Calculated properties

compound  space group  method  remark  mixing enthalpy with respect to C2/c BaSn2O3 and C2/c BaPb2O3 [meV/atom]
Ba2Sn3PbO6  P1, #1  HSE  doubtful: it includes the strain energy of another functional's geometry  -5.493